{"compound": "NaHS", "space_group": "P3112", "method": "r²SCAN", "conventional cell volume (Z = 3) [Å³]": 173.2, "volume per atom [Å³]": 19.25}
{"compound": "Sr2Te7O16", "space_group": "P3", "method": "HSE06", "conventional cell volume [Å³]": 469.2, "number of atoms in the cell": 25, "volume per atom [Å³]": 18.77}
{"compound": "Fe2Co5", "space_group": "C2/m", "method": "PBEsol", "conventional cell volume [Å³]": 149.5, "number of formula units Z": 2}
{"compound": "LaYNi2Te5", "space_group": "C2", "method": "r2SCAN+rVV10", "conventional cell volume [Å³]": 3838, "number of atoms in the cell": 144, "volume per atom [Å³]": 26.65}
{"compound": "NbCo2Al", "space_group": "P4/mmm", "method": "r²SCAN", "conventional cell volume (Z = 1) [Å³]": 50.30}
{"compound": "LuBa2Cu3O6", "space_group": "P4/mmm", "method": "PBEsol", "conventional cell volume (Z = 1) [Å³]": 170.9}
{"compound": "Cd15Be8TaO24", "space_group": "P1", "method": "r²SCAN", "conventional cell volume (48 atoms) [Å³]": 588.0}
{"compound": "YNi5Ga7", "space_group": "Imm2", "method": "r²SCAN", "conventional cell volume [Å³]": 359.3, "number of atoms in the cell": 26}
{"compound": "In4Bi3SbO8", "space_group": "R-3m", "method": "SevenNet-0 (machine-learned potential)", "conventional cell volume (hexagonal axes) [Å³]": 827.0, "number of formula units Z": 3}
{"compound": "Pb2BiCu3O7", "space_group": "Pmmm", "method": "r²SCAN", "conventional cell volume (13 atoms) [Å³]": 169.8}
{"compound": "Pt5Se9Te", "space_group": "Cm", "method": "rVV10", "conventional cell volume [Å³]": 668.0, "number of formula units Z": 2}
{"compound": "CdTe", "space_group": "R-3m", "method": "LDA", "conventional cell volume (hexagonal axes) [Å³]": 360.4, "number of formula units Z": 6}